Simulation summary

* IrSi (010) [Pnma]/ZnGeAs2 (101) [I-42d] interface: r²SCAN+rVV10 minimum distance across the interface d_min 2.39 angstrom, interface dipole potential step ΔV 0.38 eV
* Co2PdSn4 (R-3m): r2SCAN meta-GGA Co 3d orbital occupancy per atom 8.1, band center ε_3d − E_F of occupied Co states -1.31 eV, Pd 4d orbital occupancy per atom 9.3, band center ε_4d − E_F of occupied Pd states -3.37 eV, Sn 5s orbital occupancy per atom 1.4, band center ε_5s − E_F of occupied Sn states -7.42 eV
* YZrRu (P-62m): r2SCAN meta-GGA bare plasma frequency ω_pl 2.36 eV, rms band velocity at the Fermi level 2.09 ×10⁵ m/s, figure of merit ρ_0λ 19.8 ×10⁻¹⁶ Ω m², lowest free-carrier plasma energy 2.18 eV, ω_p,max 2.70 eV, resistivity–mean free path product along the best axis 15.8 ×10⁻¹⁶ Ω m²
* AlPSe (C2/m): r²SCAN+rVV10 average on-site IFC (Al) 177 N/m, average on-site IFC (P) 148 N/m, average on-site IFC (Se) 144 N/m
* Sc8C3P2 (C2/m): r2SCAN meta-GGA orbital-resolved DOS at E_F for Sc 3d (eV⁻¹ per Sc atom) 0.80, orbital-resolved DOS at E_F for C 2p (eV⁻¹ per C atom) 0.043, orbital-resolved DOS at E_F for P 3p (eV⁻¹ per P atom) 0.071
* Na2ScSbS4 (P2/m), on the lattice of Na2ScSbSe4: LDA (VWN) theoretical smallest valence-to-conduction band gap at the same k-point 1.423 eV
* RhSnS3 (P21/m): r²SCAN+rVV10 elastic stiffness C46 1.9 GPa
* Pt4Cu3Al (I4/mmm): r2SCAN meta-GGA imaginary dielectric function ε_2 (interband only) at 0.5 eV 90, imaginary dielectric function ε_2 (interband only) at 0.75 eV 41, imaginary dielectric function ε_2 (interband only) at 1 eV 33, imaginary dielectric function ε_2 (interband only) at 1.25 eV 24, imaginary dielectric function ε_2 (interband only) at 1.5 eV 18, imaginary dielectric function ε_2 (interband only) at 2 eV 18
* PdHF6 (C2/m): vdW-DF V/N 12.7 Å³ per atom
* Na3ZnH5 (I4/mcm): r2SCAN meta-GGA theoretical band gap E_g 3.95 eV
* NbP2Se8 (P-4n2): r²SCAN+rVV10 effective mass of holes in the a–b plane 22 m0, hole mass parallel to the c-axis 1.2 m0
* VCoRu2 (P4/mmm): r2SCAN meta-GGA imaginary dielectric function ε_2 (interband only) at 0.5 eV 113, imaginary dielectric function ε_2 (interband only) at 0.75 eV 70, imaginary dielectric function ε_2 (interband only) at 1 eV 66, imaginary dielectric function ε_2 (interband only) at 1.25 eV 60, imaginary dielectric function ε_2 (interband only) at 1.5 eV 56, imaginary dielectric function ε_2 (interband only) at 2 eV 53
* Ca3Ni2Ge7 (Cmmm): r2SCAN meta-GGA orbital-resolved DOS at E_F for Ca 3d (eV⁻¹ per Ca atom) 0.29, orbital-resolved DOS at E_F for Ni 3d (eV⁻¹ per Ni atom) 0.51, orbital-resolved DOS at E_F for Ge 4s (eV⁻¹ per Ge atom) 0.072, orbital-resolved DOS at E_F for Ge 4p (eV⁻¹ per Ge atom) 0.40
* CsSbS2 (P21/c), holes: r²SCAN + SOC (PF/τ)_max (300 K) 21 ×10¹⁰ W/(m K² s), (PF/τ)_max (600 K) 27 ×10¹⁰ W/(m K² s), (PF/τ)_max (900 K) 28 ×10¹⁰ W/(m K² s)
* gamma-gallium selenide (R3m): r²SCAN+rVV10 and r²SCAN Raman shift Δν̃ of the most intense peak 135 cm⁻¹, percent area of the most intense Raman band 74, Raman scattering efficiency of the most intense mode 4100 ×10⁻⁹ per cm per sr, spectrally integrated Raman efficiency (all bands) 5500 ×10⁻⁹ per cm per sr, average high-frequency dielectric constant ε_∞ 6.86; vs lab value: GaSe (phase not stated): electronic permittivity 6.55
* SrYSi4 (I-4m2): r2SCAN meta-GGA electronic density of states near the Fermi level (within about 0.2 eV) 0.302 states/eV per atom
* CdZn3S3Se (Pmm2): PBEsol+D3(BJ)-ATM ε(0) 9.4
* ZrInTe (P4/nmm), Se dopant on a Te site (SeTe), 1 out of 8: SCAN+rVV10 (remark: doubtful: it includes the strain energy of another functional's geometry) substitutional energy -0.48 eV
* LiTl2MnF6 (I4/mmm): r²SCAN + SOC orbital moment of Mn for c-axis magnetisation -0.027 μB
* In2MoO10Te2 (P21/c, #14), Pr replacing In, 4e site, x = 0.03, y = 0.21, z = 0.19, in the growth limit that most favours the defect: r²SCAN+rVV10 with HSE06 band edges defect formation energy at the valence band maximum (q = +2) -2.10 eV
* HfTi2Ni2Pd2As4 (Pm): r2SCAN meta-GGA g(E_F) 0.18 per eV per atom
* LiMg2Rh (Fm-3m): r2SCAN meta-GGA optical reflectivity R at 450 nm 54 %, optical reflectivity R at 550 nm 67 %, optical reflectivity R at 633 nm 70 %, optical reflectivity R at 650 nm 70 %
* Ti3O5 (Cmc21): r²SCAN+U magnetization M 0.00 μB/atom
* cubic Laves phase GdIr2: r2SCAN meta-GGA elastic stiffness C11 301 GPa, elastic stiffness C12 163 GPa, elastic stiffness C44 105 GPa
* Pd12Pt3Ag (P4/mmm): r²SCAN + SOC magnetic polarization J (spin only) 0.24 T
* LaAuAl4Ge2 (R-3m): r2SCAN meta-GGA imaginary dielectric function ε_2 (interband only) at 3 eV 15, imaginary dielectric function ε_2 (interband only) at 5 eV 9.9
* TiSi3O8 (Cmmm): G0W0+BSE E_B of the lowest-lying direct exciton 0.764 eV, 589 nm refractive index with excitonic contributions included 1.999
* HfO2 (Pca21), electrons: HSE06 + SOC thermopower at 300 K for a doping level of 1e+18 cm⁻³ -679 μV K⁻¹, thermopower at 300 K for a doping level of 1e+19 cm⁻³ -481 μV K⁻¹, thermopower at 300 K for a doping level of 1e+20 cm⁻³ -287 μV K⁻¹, thermopower at 300 K for a doping level of 1e+21 cm⁻³ -118 μV K⁻¹
* Zr2Ti2CrN5 (I4/mmm), (110) surface, 4.4 Å film: r2SCAN meta-GGA (remark: doubtful) electronic density of states near the Fermi level (within about 0.2 eV) 0.397 states/eV per atom
* orthorhombic dicobalt phosphide, (1 0 1) facet, outermost layer CoP, subsurface Co: r2SCAN meta-GGA scalar surface stress ½ Tr f (positive if tensile) 0.8 N/m
* Mg2RhGeSi (C2/m): r2SCAN meta-GGA optical reflectivity R at 450 nm 49 %, optical reflectivity R at 550 nm 44 %, optical reflectivity R at 633 nm 49 %, optical reflectivity R at 650 nm 50 %
* Hf3Ti5C4S2O2 (Pm): MACE-MPA-0 (machine-learned potential) lowest ω_opt(Γ) (< 0 if imaginary) 67.57 cm⁻¹